Calculated properties

Sr2ZnS3 (space group Pnma) by r2SCAN meta-GGA → K_0 52 GPa
RhSnS (space group P21/c) by GGA-PBEsol (remark: doubtful: the gap is so narrow that the bands may be inverted) → electron effective mass m* 3.50 mₑ
Cs2UI4Cl2 (space group C2/m) by r²SCAN+U → energy above the convex hull 8 meV atom⁻¹, calculated density 4.56 g cm⁻³
Ti2NbSe6 (space group C2/m) by r²SCAN+rVV10 → EFG V_zz (Ti) -2.88 ×10²¹ V/m², asymmetry parameter η of the Ti EFG tensor 0.13, absolute value of eQV_zz/h at the titanium nucleus 17.2 MHz, highest Ti NQR frequency 3.68 MHz, EFG V_zz (Nb) -6.38 ×10²¹ V/m², asymmetry parameter η of the Nb EFG tensor 0.22
Sr2Mg3Pd4 (space group Cmce) by r2SCAN meta-GGA → reflectance at 450 nm 49 %, reflectance at 550 nm 57 %, reflectance at 633 nm 62 %, reflectance at 650 nm 63 %
W3Rh2Pt (space group P4/mmm) by GGA-PBEsol → ρ_0 × λ (∥ c) 17.80 10⁻¹⁶ Ω m², Poisson's ratio from the Hill-averaged bulk and shear moduli 0.269, longitudinal sound velocity v_l (polycrystalline) 5.582 km s⁻¹, speed of sound (shear waves, polycrystal) 3.137 km s⁻¹, Debye temperature derived from elastic moduli 424.7 K
Ti4ZnInO2 (space group P-6m2), tin substitutional on titanium (site 1 of 2), 1 in every 16 substituted by r2SCAN meta-GGA → a-axis length 3.050 Å, lattice parameter c 13.90 Å, mean dopant-site bond length (CN = 3) 2.790 Å, relative change in volume per atom 3.157 %
Ti3WC2As2 (space group P3m1) by PET-OMat-S (machine-learned potential) → K_0 182 GPa
Cs3Cd2MnF9 (space group P-3m1) by r²SCAN+U shifted to the HSE06 gap → index of refraction at 589 nm for light polarized perpendicular to the c-axis 1.60, refractive index along the c axis at 589 nm 1.59
Rb2SnO2S (space group Cmcm), Sn-119 Moessbauer spectrometry by r2SCAN meta-GGA → δ_IS (Sn, rel. to CaSnO3 or SnO2) 0.62 mm/s, QS(Sn) 0.36 mm/s, EFG V_zz (Sn) -4.36 ×10²¹ V/m², asymmetry parameter η of the Sn EFG tensor 0.09
boron carbide (B13C2), (11-20) surface by r2SCAN meta-GGA → surface energy γ 3.06 J/m^2
skutterudite CeFe4P12 by r²SCAN+rVV10 → average volume per atom 13.7 Å3/atom
WO3 (space group P21/c) by r2SCAN meta-GGA → average volume of tungsten atoms by Bader partitioning 8.9 Å^3, average volume of oxygen atoms by Bader partitioning 14.8 Å^3
C4H8N4O2 (space group P-1) by r²SCAN+rVV10 → formation energy per atom -0.45 eV/atom
Sr2K2AsPO8 (space group Amm2) by GGA-PBEsol → K_0 66 GPa
muriate of potash (KCl) by optB88-vdW → c33 51.0 GPa, c44 6.1 GPa, c66 6.1 GPa; vs measured: C44 6.25 GPa (rocksalt)
Y3Co (space group C2/m) by r2SCAN meta-GGA → average volume per atom 27.0 Å3/atom
cubic boron monoarsenide (space group F-43m), silicon–silicon complex (Si(B)–Si(B)) by HSE06 hybrid DFT → E_b (positive means attraction) for (Si(B)–Si(B))^{••} formed from Si(B)^{•} + Si(B)^{•} -0.47 eV, E_b (positive means attraction) for (Si(B)–Si(B))^{•} formed from Si(B)^{•} + Si(B)^{•} + e⁻ -0.10 eV, E_b (positive means attraction) for (Si(B)–Si(B))^{×} formed from Si(B)^{•} + Si(B)^{•} + 2 e⁻ 0.25 eV
La2Y2Co (space group C2/m) by r2SCAN meta-GGA → magnetisation μ_0M 0.028 T, Fermi-level spin polarization -4 %
Ti6VGa5 (space group P2/m) by r2SCAN meta-GGA → maximum local spin magnetic moment μ_spin within a sphere 1.78 μ_B
Be3ZnTe4 (space group P-43m) by SevenNet-0+D3(BJ) (machine-learned potential) → average volume per atom 23.2 Å3/atom
Cd(0001) on top of LaAlO3(10−14) (rhombohedral perovskite type) by r²SCAN+rVV10 → vertical distance across the interface 2.61 Å
dibismuth triselenide (Bi2Se3) (space group P21/m) by r²SCAN+rVV10 → closest Bi–Se contact distance 2.85 Å
TlBaO2Br (space group Cmcm) by r2SCAN meta-GGA → absolute value of eQV_zz/h at the oxygen nucleus 10.5 MHz, highest O NQR frequency 3.16 MHz
Sc3VO7 (space group C2221), holes by r²SCAN + SOC → thermopower at 300 K for a doping level of 1e+18 cm⁻³ 568 μV K⁻¹, thermopower at 300 K for a doping level of 1e+19 cm⁻³ 371 μV K⁻¹, thermopower at 300 K for a doping level of 1e+20 cm⁻³ 189 μV K⁻¹, thermopower at 300 K for a doping level of 1e+21 cm⁻³ 90 μV K⁻¹
Bi3Se2S2Cl (space group C2/m) by r²SCAN+rVV10 → energy above the convex hull 27 meV atom⁻¹, cohesive energy 3.13 eV/atom, calculated density 7.08 g cm⁻³, SOC-corrected formation energy -0.452 eV/atom
YIrGa6 (space group P4/mmm) by r2SCAN meta-GGA → K_0 98 GPa
AgTe3 (space group I4/mmm) by r²SCAN+rVV10 → imaginary part of the interband dielectric function at 3 eV 5.6, imaginary part of the interband dielectric function at 5 eV 3.5
elemental silicon (Si), substitutional nitrogen, under the most favorable growth conditions for the defect by r²SCAN with HSE06 band edges (remark: further charges may be stable) → formation energy at the VBM for charge state 0 3.70 eV, formation energy at the VBM for charge state -1 4.63 eV
LaPtSi2 (space group Cmcm) by Eliashberg theory (on r²SCAN's linear response, with PBEsol's spin-orbit correction) → linear specific heat coefficient γ_el (r2SCAN, incl. any SOC correction) 4.08 mJ/(mol K²), anisotropic Eliashberg T_c (r2SCAN, with any spin-orbit correction) 0.2 K, electron-phonon coupling strength 0.365, T_c from the isotropic Eliashberg equations using r2SCAN with any SOC correction applied 0.2 K, r2SCAN London penetration depth λ_L in the clean limit, including any SOC correction 54 nm, clean-limit coherence length (r2SCAN, with any SOC correction) 4095 nm
orthorhombic tritantalum pentanitride, -1.5% axial strain in the [100] direction by PET-OMAD-S (machine-learned potential) → E(ε) − E(0) 2.529 meV atom⁻¹, axial stress under uniaxial loading (tensile positive) -4.175 GPa
Mg2GaSbN4 (space group Pmn21), carbon substitutional on nitrogen, Wyckoff position 4b (0.25, 0.18, 0.61), chemical potentials fixed by the host's decomposition products by r²SCAN with HSE06 band edges → formation energy at the VBM for charge state +3 4.03 eV, formation energy at the VBM for charge state +2 3.74 eV, formation energy at the VBM for charge state 0 4.85 eV, formation energy at the VBM for charge state -1 6.66 eV